Calculated properties

| Formula | Space group | Functional | Remark | Net magnetic moment [μB/formula unit] |
|---|---|---|---|---|
| C₁₀H₄₀Mn₂N₁₀S₆Sn₂ | P-1, no. 2 | r²SCAN+rVV10 | - | 0.00 |
| LaHfSbO₆ | P2₁/c, no. 14 | r²SCAN+rVV10 | - | 0.00 |
| Zn2InCr3S8 | R-3m | DFT (r2SCAN) | - | 0.00 |
| HfVS₂Se₂ | P2/m, no. 10 | optB86b-vdW | another spin order may be lower | 1.07 |
| Sr₂TiFeO₆ | P4/mmm, no. 123 | hybrid DFT (HSE06) | - | 4.0 |
| TiTaSb | I4/mmm | DFT (r2SCAN) | - | 0.00 |
| Gd2Ni8SiGe | Immm | PBEsol+SOC | another spin order may be lower | 14.05 |
| KSn30TcSe32 | P1 | r²SCAN+rVV10 | - | 4.00 |